Task: estimate the r²SCAN result for a neutral Cu vacancy (site 2 of 2) in Ti2RhPtCu2Al2 in P-4m2 (32-atom cell).
Answer: average nearest-neighbor outward relaxation at the defect site -0.055 Å and largest displacement of a host atom 0.104 Å

Task: estimate the PBEsol result for Mg2SiSe4 in I-42m.
Answer: ε(0) 7.9

Q: What does EAM (force field) give for ZrPtNi3Pd in R3m?
A: The volume is 13.8 A^3/atom.

Task: estimate the SCAN+rVV10 result for trigonal Mg₂SiS₄ in P3̄m1 (uniaxial [112̄0] strain of -2%).
Answer: theoretical Eg^dir 2.814 eV

Task: estimate the r2SCAN+rVV10 result for orthorhombic Na₂ThBr₆ in Pnnm.
Answer: ΔEf -1.88 eV/atom

Q: What does r²SCAN give for orthorhombic Ba₂Ru₄Ge₃As in Amm2?
A: The electric field gradient (EFG) Vzz at ruthenium nuclei is 5.56 ×10²¹ V/m², the electric field gradient asymmetry η at the ruthenium nucleus is 0.02, the absolute value of eQV_zz/h at the ruthenium nucleus is 61.8 MHz, the highest zero-field quadrupole resonance frequency of the Ru nuclei is 18.5 MHz, the electric field gradient (EFG) Vzz at arsenic nuclei is 4.44 ×10²¹ V/m² and the electric field gradient asymmetry η at the arsenic nucleus is 0.30.

Q: What does r2SCAN+rVV10 give for orthorhombic K₂SrCdSb₂ in Pmc2₁?
A: The effective mass of electrons is 0.15 m_0.

Q: What does r2SCAN+rVV10 shifted to the HSE06 gap give for trigonal CsYSnBr₆ in P312?
A: The static index of refraction (electronic only) is 1.87, the high-frequency dielectric constant ε∞ is 3.49, the index of refraction n for 589 nm light is 1.94, the Δn(λ → ∞) is 0.048, the optical birefringence at 589 nm is 0.065 and the Abbe coefficient is 17.

Task: estimate the r²SCAN result for orthorhombic TiIr₃Zn₂ in Cmmm.
Answer: ρλ along the worst axis 20.1 ×10⁻¹⁶ Ω m²

Task: estimate the r2SCAN shifted to the HSE06 gap result for LiBe2AlS4 in I-42m.
Answer: static index of refraction (electronic only) 2.15, high-frequency dielectric constant ε∞ 4.61, index of refraction n for 589 nm light 2.21, Δn(λ → ∞) 0.011, optical birefringence at 589 nm 0.013 and Abbe coefficient 29

Task: estimate the r²SCAN result for Sc3Ir4Zn in R-3m.
Answer: electric field gradient (EFG) Vzz at zinc nuclei -0.27 ×10²¹ V/m², electric field gradient asymmetry η at the zinc nucleus 0.00, absolute value of eQV_zz/h at the zinc nucleus 0.786 MHz and highest zero-field quadrupole resonance frequency of the Zn nuclei 0.236 MHz

Task: estimate the PBEsol result for Sn4PbSeTe4 in R3m.
Answer: volume 30.5 A^3/atom

Task: estimate the DSH result for BiN9 in R-3.
Answer: theoretical band gap Eg 4.67 eV

Q: What does r²SCAN give for rhombohedral Ba₂PdAuAl₆ in R3̄m?
A: The Ba 5d projected DOS at the Fermi level (states/eV per Ba atom) is 0.27, the Pd 4d projected DOS at the Fermi level (states/eV per Pd atom) is 0.081, the Au 5d projected DOS at the Fermi level (states/eV per Au atom) is 0.083 and the Al 3p projected DOS at the Fermi level (states/eV per Al atom) is 0.18.

Task: estimate the r²SCAN result for NdPd2Ge in Pnma.
Answer: 4p orbital population per Ge atom (occupied states) 3.0 and EF-referenced center of mass of the occupied Ge 4p partial DOS -3.32 eV

Task: estimate the HSE06 result for triclinic Fe₉Ti₇O₂₄ in P1.
Answer: theoretical lowest direct bandgap 1.73 eV

Q: What does HSE06+BSE give for RbK2ReO4 in I-4?
A: The lowest direct exciton binding energy is 2.699 eV.

Q: What does r²SCAN give for monoclinic Y₂NiAg in P2₁/m?
A: The Y 4d projected DOS at the Fermi level (states/eV per Y atom) is 0.81, the Ni 3d projected DOS at the Fermi level (states/eV per Ni atom) is 0.26 and the Ag 4d projected DOS at the Fermi level (states/eV per Ag atom) is 0.034.

Task: estimate the TM result for monoclinic Ag₂AuSb₄ in C2/m ((001) in-plane biaxial strain of -0.5%).
Answer: near-Fermi-level density of states (DOS, window half-width ≈ 0.2 eV) 0.525 states/eV per atom

Task: estimate the r2SCAN with HSE06 band edges result for interstitial O in monoclinic SnTa₂O₆ in C2/c (in the growth regime where the defect forms most readily) (remark: further charges may be stable).
Answer: formation energy with the Fermi level at midgap 2.13 eV

Task: estimate the r2SCAN + spin-orbit coupling result for In2Te2Se in Cc.
Answer: intrinsic carrier density at 600 K 2e+14 per cm³ and intrinsic carrier density at 900 K 2.4e+16 per cm³

Task: estimate the MACE-MPA-0 (machine-learned potential) result for trigonal Ca₃LaAl₈ in P3m1.
Answer: elastic constant C44 39.73 GPa, Voigt-Reuss-Hill Poisson ratio ν_VRH 0.231, polycrystalline P-wave velocity 6.123 km/s, isotropic aggregate VS 3.620 km/s and Debye characteristic temperature from elastic data 429.2 K

Task: estimate the HSE06 result for a substitutionally disordered alloy of (Lu₀.₂₅Ho₀.₇₅)₂Ge₂O₇ in P4₁2₁2 (remark: 4f levels left out).
Answer: theoretical band gap Eg 5.74 eV

Task: estimate the r²SCAN result for tetragonal Zr₂NbZn in P4/mmm.
Answer: bulk modulus K 110 GPa